Computed values

monoclinic ruthenium tetraphosphide (at 600 K) was studied in r²SCAN, where its ω at 50% κph accumulation (100 nm grains) equals 121 1/cm and its ω at 90% κph accumulation (100 nm grains) equals 245 1/cm. Within r²SCAN, Sr5Ge2N6 in C2/c (at 300 K) is found to have an ω at 50% κph accumulation (100 nm grains) of 104 1/cm and an ω at 90% κph accumulation (100 nm grains) of 420 1/cm. SrCa8As6 in R-3 (at 300 K) was studied in r2SCAN+rVV10, where its ω at 50% κph accumulation (100 nm grains) equals 56 1/cm and its ω at 90% κph accumulation (100 nm grains) equals 129 1/cm. Within r²SCAN, CuMg30AlO32 in P4/mmm (at 600 K) is found to have an ω at 50% κph accumulation (100 nm grains) of 178 1/cm and an ω at 90% κph accumulation (100 nm grains) of 407 1/cm. Within r²SCAN, Ba3ZnRu2O9 in P-3m1 (at 600 K) is found to have an ω at 50% κph accumulation (100 nm grains) of 81 1/cm and an ω at 90% κph accumulation (100 nm grains) of 306 1/cm. Within r2SCAN+U, Ca2MnO4 in I41/acd (at 300 K) is found to have an ω at 50% κph accumulation (100 nm grains) of 139 1/cm and an ω at 90% κph accumulation (100 nm grains) of 484 1/cm. AgP15 in P-1 (at 600 K) was studied in r2SCAN+rVV10, where its ω at 50% κph accumulation (100 nm grains) equals 149 1/cm and its ω at 90% κph accumulation (100 nm grains) equals 230 1/cm. BaPdSe2 in Cmcm (at 300 K) was studied in r2SCAN+rVV10, where its ω at 50% κph accumulation (100 nm grains) equals 50 1/cm and its ω at 90% κph accumulation (100 nm grains) equals 162 1/cm. Within r2SCAN+rVV10, K2NaInP2 in Ibam (at 300 K) is found to have an ω at 50% κph accumulation (100 nm grains) of 51 1/cm and an ω at 90% κph accumulation (100 nm grains) of 145 1/cm. AgGaGeSe4 in I-4 (at 600 K) was studied in r2SCAN+rVV10, where its ω at 50% κph accumulation (100 nm grains) equals 32 1/cm and its ω at 90% κph accumulation (100 nm grains) equals 75 1/cm. Ho2O2S (holmium oxysulfide) in P-3m1 (at 300 K) was studied in r²SCAN, where its ω at 50% κph accumulation (100 nm grains) equals 93 1/cm and its ω at 90% κph accumulation (100 nm grains) equals 185 1/cm. Within r²SCAN, Cs2UO4 (cesium uranate) in I4/mmm (at 300 K) is found to have an ω at 50% κph accumulation (100 nm grains) of 82 1/cm and an ω at 90% κph accumulation (100 nm grains) of 371 1/cm. ordered Ba0.5Sr1.5Sn in Pmc21 (at 600 K) was studied in r²SCAN, where its ω at 50% κph accumulation (100 nm grains) equals 33 1/cm and its ω at 90% κph accumulation (100 nm grains) equals 86 1/cm. NZP-type CsHf2(PO4)3 (at 300 K) was studied in r²SCAN, where its ω at 50% κph accumulation (100 nm grains) equals 69 1/cm and its ω at 90% κph accumulation (100 nm grains) equals 189 1/cm. CaAl2As2 in R-3m (at 600 K) was studied in r²SCAN, where its ω at 50% κph accumulation (100 nm grains) equals 95 1/cm and its ω at 90% κph accumulation (100 nm grains) equals 151 1/cm. Ba2Zr7O16 in R-3 (at 600 K) was studied in r²SCAN, where its ω at 50% κph accumulation (100 nm grains) equals 77 1/cm and its ω at 90% κph accumulation (100 nm grains) equals 220 1/cm. CaSn2O3 in Pnma (at 600 K) was studied in r2SCAN+rVV10, where its ω at 50% κph accumulation (100 nm grains) equals 44 1/cm and its ω at 90% κph accumulation (100 nm grains) equals 247 1/cm. Within r2SCAN+U, Sr3Fe3NbSi2O14 in P321 (at 300 K) is found to have an ω at 50% κph accumulation (100 nm grains) of 77 1/cm and an ω at 90% κph accumulation (100 nm grains) of 315 1/cm. Within r²SCAN, ordered In0.5Ga0.5S in I4/mcm (at 300 K) is found to have an ω at 50% κph accumulation (100 nm grains) of 102 1/cm and an ω at 90% κph accumulation (100 nm grains) of 185 1/cm. CaLa4Si3O13 in P63 (at 300 K) was studied in r²SCAN, where its ω at 50% κph accumulation (100 nm grains) equals 54 1/cm and its ω at 90% κph accumulation (100 nm grains) equals 193 1/cm. Within r2SCAN+U, farringtonite-type Co3(PO4)2 in P21/c (at 600 K) is found to have an ω at 50% κph accumulation (100 nm grains) of 68 1/cm and an ω at 90% κph accumulation (100 nm grains) of 193 1/cm. Within r²SCAN, La2PN in P2/c (at 300 K) is found to have an ω at 50% κph accumulation (100 nm grains) of 55 1/cm and an ω at 90% κph accumulation (100 nm grains) of 151 1/cm. Mn3Nb6O11 in P-3m1 (at 600 K) was studied in r2SCAN+U, where its ω at 50% κph accumulation (100 nm grains) equals 76 1/cm and its ω at 90% κph accumulation (100 nm grains) equals 239 1/cm. Cs4BiSbCl12 in I41/amd (at 300 K) was studied in r2SCAN+rVV10, where its ω at 50% κph accumulation (100 nm grains) equals 21 1/cm and its ω at 90% κph accumulation (100 nm grains) equals 49 1/cm.